Task: estimate the r²SCAN result for PdSbTe in P213.
Answer: unit cell volume (Z = 4) 288.8 Å³

Q: What does PBE give for Mn2Eu2S3I2 in P-3m1?
A: The unit cell volume is 282.5 Å³ and the number of formula units Z is 1.

Task: estimate the r2SCAN+rVV10 result for SnGa2BeP4 in I-4.
Answer: unit cell volume (Z = 2) 318.9 Å³

Q: What does HSE06 give for Co2FeVTa2 in C2/m?
A: The unit cell volume (12 atoms) is 154.0 Å³.

Task: estimate the r²SCAN result for Ti2ZrSi in Cmcm.
Answer: unit cell volume (16 atoms) 284.0 Å³ and volume per atom 17.75 Å³

Q: What does r²SCAN give for Ga5P2As3 in I-4m2?
A: The unit cell volume is 434.0 Å³ and the number of atoms in the cell is 20.

Q: What does r²SCAN give for Mg5Sc7 in Cm?
A: The unit cell volume is 577.4 Å³ and the number of atoms in the cell is 24.

Task: estimate the HSE06 result for MgLa3O4N in P4/mmm.
Answer: unit cell volume (9 atoms) 131.6 Å³